First-principles data

With r2SCAN, we obtain for hexagonal Co3 Ni1 in No. 187 a magnetization M of 1.52 μB/atom.